Computed values

Ti9S2 in I41/amd, no. 141 by DFT (r2SCAN) => states at the Fermi level per eV per atom of its element (Ti 3d) 0.83, states at the Fermi level per eV per atom of its element (S 3p) 0.045
Li4Fe2WTeO12 in P1 by r2SCAN+U => magnetic moment 0.0 μB per atom
cubic perovskite KTaO3 by MS0 => onset of strong absorption (10 per μm) 3.255 eV, reflectance at 589 nm 16.84 %, refractive index at 589 nm 2.392, extinction coefficient at 589 nm 0.000, refractive index at 193 nm 1.636, extinction coefficient at 193 nm 1.893; vs measured: refractive index = 2.24 (cubic perovskite, single crystal, paraelectric phase)
Ba2Zn(BO3)2 in R-3m by DFT (r2SCAN) => mean Bader charge (Ba) 1.60 e, mean Bader charge (Zn) 1.43 e, mean Bader charge (B) 2.38 e, mean Bader charge (O) -1.57 e
WTi3O8 in Immm, no. 71, +2.4% (001) biaxial strain by OFR2 (remark: doubtful: the average over energy may be far from the value at the Fermi level itself, and can even change the other way) => density of states within about 0.4 eV of the Fermi level 0.469 states/eV per atom
TiFeAs in P4/nmm by DFT (r2SCAN) => field gradient Vzz (As) 3.60 ×10²¹ V/m², field gradient's asymmetry (As) 0.00, quadrupole coupling size (As) 27.1 MHz, highest NQR line (As) 13.5 MHz
wolframite-type ScTaO4 in P2/c, no. 13, O-site N, 4g site at (0.28, 0.39, 0.06), under growth conditions most favorable to the defect by r2SCAN with HSE06 band edges => formation energy with Fermi level in mid gap 1.65 eV
Ca2Pd2Sn in Fdd2 by DFT (r2SCAN) => elastic constant (C44) 19.2 GPa, elastic constant (C55) 32.3 GPa, elastic constant (C66) 30.1 GPa
MnNiN2 in I-42d, no. 122, (110) face, thickness t = 4.5 Å by hybrid DFT (HSE06) => work function 4.9 eV
Ba9Sr2Ca in P4/mmm by DFT (r2SCAN) => resistivity times mean free path along worst axis 52.8 ×10⁻¹⁶ Ω m², spin polarisation of current 26 %
RbGdMnSe3 in Cmcm by r2SCAN+rVV10 => distance to the next valence band of its spin 0.00 eV
K2OsBr6 in C2/m, no. 12, (001) face, thickness t = 11.9 Å by hybrid DFT (HSE06) => theoretical band gap 1.4 eV
delafossite YCuO2 in R-3m, no. 166 by DFT (r2SCAN) => strongest infrared line 328 cm-1, strongest infrared line's intensity 1388 km/mol, total infrared intensity 2274 km/mol, highest polar longitudinal frequency 725 cm-1
junction between Ge0.25Si0.75 and Ge0.53125Si0.46875, (001) orientation, at the in-plane lattice constant of Ge0.25Si0.75 by HSE06 + spin-orbit coupling => electron barrier from the first layer into the second 0.144 eV, hole barrier from the first layer into the second -0.285 eV, theoretical first layer's gap 1.02 eV, theoretical second layer's gap 0.879 eV
BaAs2O6 in P-31m, no. 162, conduction electrons by HSE06 + spin-orbit coupling => Seebeck coefficient at 600 K (doping 1e+18 per cm³) -486 μV/K, Seebeck coefficient at 600 K (doping 1e+19 per cm³) -291 μV/K, Seebeck coefficient at 600 K (doping 1e+20 per cm³) -119 μV/K
Sr3In2P4 in Pnnm, at 300 K by r2SCAN+rVV10 => lattice thermal conductivity (a) 2.1 W/(m K), lattice thermal conductivity (b) 2.2 W/(m K), lattice thermal conductivity (c) 4.8 W/(m K)